Simulation summary

crystal, symmetry, method, ΔHf [eV/atom]
Pu(BF4)3, P63/m, r2SCAN+U, -3.36